First-principles data

## Ag<sub>6</sub>AuSb in P4/mmm, No. 123
r2SCAN meta-GGA results
unscreened Drude plasma frequency ħω_p: 6.44 eV
lowest unscreened intraband plasma energy over electric-field directions: 6.13 eV
plasmonic figure of merit −ε′/ε″ at 633 nm: 1.2
absorptance averaged over the solar spectrum in the opaque limit: 25 %
visible light transmittance of a 10 nm film: 33 %
energy width ΔE of the hyperbolic window: 0.00 eV

## CaY<sub>2</sub>Al in P4/mmm, No. 123
r2SCAN meta-GGA results
unscreened Drude plasma frequency ħω_p: 2.96 eV
lowest unscreened intraband plasma energy over electric-field directions: 2.76 eV
lowest volume plasmon energy E<sub>p</sub>: 11.62 eV
plasmonic figure of merit −ε′/ε″ at 633 nm: 0.32
absorptance averaged over the solar spectrum in the opaque limit: 43 %
visible light transmittance of a 10 nm film: 33 %

## Nb<sub>5</sub>Ga<sub>2</sub>Sb in I4/mcm, No. 140
r2SCAN meta-GGA results
unscreened Drude plasma frequency ħω_p: 2.52 eV
lowest unscreened intraband plasma energy over electric-field directions: 2.40 eV
lowest volume plasmon energy E<sub>p</sub>: 19.13 eV
absorptance averaged over the solar spectrum in the opaque limit: 45 %
visible light transmittance of a 10 nm film: 23 %
energy width ΔE of the hyperbolic window: 0.00 eV

## CaPtBi in P6<sub>3</sub>mc, No. 186
r2SCAN meta-GGA results
unscreened Drude plasma frequency ħω_p: 4.05 eV
lowest unscreened intraband plasma energy over electric-field directions: 3.75 eV
lowest volume plasmon energy E<sub>p</sub>: 12.10 eV
absorptance averaged over the solar spectrum in the opaque limit: 52 %
visible light transmittance of a 10 nm film: 39 %
energy width ΔE of the hyperbolic window: 0.10 eV

## CaZrZn in I4/mmm, No. 139
r2SCAN meta-GGA results
unscreened Drude plasma frequency ħω_p: 3.15 eV
lowest unscreened intraband plasma energy over electric-field directions: 1.43 eV
lowest volume plasmon energy E<sub>p</sub>: 12.82 eV
plasmonic figure of merit −ε′/ε″ at 633 nm: 0.36
absorptance averaged over the solar spectrum in the opaque limit: 42 %
visible light transmittance of a 10 nm film: 30 %

## Mo2Ga5 in P4/mbm
r2SCAN meta-GGA results
unscreened Drude plasma frequency ħω_p: 3.29 eV
lowest unscreened intraband plasma energy over electric-field directions: 3.07 eV
lowest volume plasmon energy E<sub>p</sub>: 17.82 eV
absorptance averaged over the solar spectrum in the opaque limit: 44 %
visible light transmittance of a 10 nm film: 25 %
energy width ΔE of the hyperbolic window: 0.00 eV

## W<sub>3</sub>Rh<sub>5</sub> in Amm2, No. 38
r2SCAN meta-GGA results
unscreened Drude plasma frequency ħω_p: 4.20 eV
lowest unscreened intraband plasma energy over electric-field directions: 3.88 eV
lowest volume plasmon energy E<sub>p</sub>: 10.45 eV
absorptance averaged over the solar spectrum in the opaque limit: 35 %
visible light transmittance of a 10 nm film: 11 %
energy width ΔE of the hyperbolic window: 0.00 eV

## Pt3Ga in P4/mbm
r2SCAN meta-GGA results
unscreened Drude plasma frequency ħω_p: 3.60 eV
lowest unscreened intraband plasma energy over electric-field directions: 3.19 eV
absorptance averaged over the solar spectrum in the opaque limit: 40 %
visible light transmittance of a 10 nm film: 13 %
energy width ΔE of the hyperbolic window: 0.00 eV
avg. Im ε<sub>inter</sub> for λ from 800 to 2500 nm: 38

## LaC in C2/m
r2SCAN+rVV10 results
unscreened Drude plasma frequency ħω_p: 2.97 eV
lowest unscreened intraband plasma energy over electric-field directions: 2.47 eV
lowest volume plasmon energy E<sub>p</sub>: 12.66 eV
plasmonic figure of merit −ε′/ε″ at 633 nm: 0.42
absorptance averaged over the solar spectrum in the opaque limit: 51 %
visible light transmittance of a 10 nm film: 54 %

## YCu<sub>2</sub>Al in R-3m, No. 166
r2SCAN meta-GGA results
unscreened Drude plasma frequency ħω_p: 5.15 eV
lowest unscreened intraband plasma energy over electric-field directions: 3.75 eV
lowest volume plasmon energy E<sub>p</sub>: 13.85 eV
plasmonic figure of merit −ε′/ε″ at 633 nm: 0.49
absorptance averaged over the solar spectrum in the opaque limit: 35 %
visible light transmittance of a 10 nm film: 35 %

## Y<sub>4</sub>InN<sub>2</sub>S in P-6m2, No. 187
r2SCAN meta-GGA results
unscreened Drude plasma frequency ħω_p: 3.46 eV
lowest unscreened intraband plasma energy over electric-field directions: 1.36 eV
lowest volume plasmon energy E<sub>p</sub>: 13.08 eV
absorptance averaged over the solar spectrum in the opaque limit: 54 %
visible light transmittance of a 10 nm film: 40 %
energy width ΔE of the hyperbolic window: 0.00 eV

## ScCuSn<sub>2</sub> in Cmcm, No. 63
r2SCAN meta-GGA results
unscreened Drude plasma frequency ħω_p: 3.86 eV
lowest unscreened intraband plasma energy over electric-field directions: 2.76 eV
lowest volume plasmon energy E<sub>p</sub>: 13.65 eV
plasmonic figure of merit −ε′/ε″ at 633 nm: 0.13
absorptance averaged over the solar spectrum in the opaque limit: 37 %
visible light transmittance of a 10 nm film: 19 %

## Ba<sub>2</sub>BiMnO<sub>6</sub> in Fm-3m, No. 225
r2SCAN+U results
unscreened Drude plasma frequency ħω_p: 2.13 eV
absorptance averaged over the solar spectrum in the opaque limit: 69 %
visible light transmittance of a 10 nm film: 55 %
avg. Im ε<sub>inter</sub> for λ from 800 to 2500 nm: 9.2

## Sc<sub>2</sub>HfIr<sub>3</sub> in Cmmm, No. 65
r2SCAN meta-GGA results
unscreened Drude plasma frequency ħω_p: 5.17 eV
lowest unscreened intraband plasma energy over electric-field directions: 3.09 eV
lowest volume plasmon energy E<sub>p</sub>: 13.44 eV
plasmonic figure of merit −ε′/ε″ at 633 nm: 0.25
absorptance averaged over the solar spectrum in the opaque limit: 41 %
visible light transmittance of a 10 nm film: 34 %

## PtAu<sub>3</sub> in I4/mmm, No. 139
r2SCAN meta-GGA results
unscreened Drude plasma frequency ħω_p: 6.91 eV
lowest unscreened intraband plasma energy over electric-field directions: 6.66 eV
lowest volume plasmon energy E<sub>p</sub>: 23.10 eV
plasmonic figure of merit −ε′/ε″ at 633 nm: 0.39
absorptance averaged over the solar spectrum in the opaque limit: 33 %
visible light transmittance of a 10 nm film: 27 %

## Sc3NiZn8 in R3m
r2SCAN meta-GGA results
unscreened Drude plasma frequency ħω_p: 3.24 eV
lowest unscreened intraband plasma energy over electric-field directions: 3.02 eV
lowest volume plasmon energy E<sub>p</sub>: 13.38 eV
plasmonic figure of merit −ε′/ε″ at 633 nm: 0.41
absorptance averaged over the solar spectrum in the opaque limit: 38 %
visible light transmittance of a 10 nm film: 26 %

## Hf5NbRh4 in P4/mmm
r2SCAN meta-GGA results
unscreened Drude plasma frequency ħω_p: 4.65 eV
lowest unscreened intraband plasma energy over electric-field directions: 2.19 eV
lowest volume plasmon energy E<sub>p</sub>: 12.61 eV
plasmonic figure of merit −ε′/ε″ at 633 nm: 0.38
absorptance averaged over the solar spectrum in the opaque limit: 38 %
visible light transmittance of a 10 nm film: 34 %

## NiAuGe<sub>2</sub> in P-3m1, No. 164
r2SCAN meta-GGA results
unscreened Drude plasma frequency ħω_p: 6.26 eV
lowest unscreened intraband plasma energy over electric-field directions: 4.74 eV
lowest volume plasmon energy E<sub>p</sub>: 17.78 eV
plasmonic figure of merit −ε′/ε″ at 633 nm: 0.42
absorptance averaged over the solar spectrum in the opaque limit: 33 %
visible light transmittance of a 10 nm film: 25 %

## V<sub>4</sub>GeC<sub>2</sub> in Cmcm, No. 63
r2SCAN meta-GGA results
unscreened Drude plasma frequency ħω_p: 2.78 eV
lowest unscreened intraband plasma energy over electric-field directions: 2.52 eV
lowest volume plasmon energy E<sub>p</sub>: 22.34 eV
plasmonic figure of merit −ε′/ε″ at 633 nm: 0.07
absorptance averaged over the solar spectrum in the opaque limit: 43 %
visible light transmittance of a 10 nm film: 24 %

## YPd<sub>2</sub>Sn in P6<sub>3</sub>/mmc, No. 194
r2SCAN meta-GGA results
unscreened Drude plasma frequency ħω_p: 5.14 eV
lowest unscreened intraband plasma energy over electric-field directions: 3.71 eV
lowest volume plasmon energy E<sub>p</sub>: 2.15 eV
transparency window width above the plasmon energy: 0.00 eV
plasmonic figure of merit −ε′/ε″ at 633 nm: 1.0
absorptance averaged over the solar spectrum in the opaque limit: 41 %

## WRh5 in Cmmm
r2SCAN meta-GGA results
unscreened Drude plasma frequency ħω_p: 5.42 eV
lowest unscreened intraband plasma energy over electric-field directions: 4.63 eV
lowest volume plasmon energy E<sub>p</sub>: 9.67 eV
plasmonic figure of merit −ε′/ε″ at 633 nm: 0.33
absorptance averaged over the solar spectrum in the opaque limit: 27 %
visible light transmittance of a 10 nm film: 8 %

## YZr2B6 in P6/mmm
r2SCAN meta-GGA results
unscreened Drude plasma frequency ħω_p: 5.06 eV
lowest unscreened intraband plasma energy over electric-field directions: 4.79 eV
lowest volume plasmon energy E<sub>p</sub>: 19.87 eV
absorptance averaged over the solar spectrum in the opaque limit: 51 %
visible light transmittance of a 10 nm film: 25 %
energy width ΔE of the hyperbolic window: 0.00 eV

## Y<sub>2</sub>NiTe in R3m, No. 160
r2SCAN+rVV10 results
unscreened Drude plasma frequency ħω_p: 2.30 eV
lowest unscreened intraband plasma energy over electric-field directions: 2.19 eV
lowest volume plasmon energy E<sub>p</sub>: 14.23 eV
absorptance averaged over the solar spectrum in the opaque limit: 54 %
visible light transmittance of a 10 nm film: 42 %
energy width ΔE of the hyperbolic window: 0.00 eV

## TaCu<sub>5</sub>Zn<sub>4</sub> in P4/mmm, No. 123
r2SCAN meta-GGA results
unscreened Drude plasma frequency ħω_p: 7.10 eV
lowest unscreened intraband plasma energy over electric-field directions: 5.52 eV
lowest volume plasmon energy E<sub>p</sub>: 14.40 eV
plasmonic figure of merit −ε′/ε″ at 633 nm: 2.0
absorptance averaged over the solar spectrum in the opaque limit: 25 %
visible light transmittance of a 10 nm film: 51 %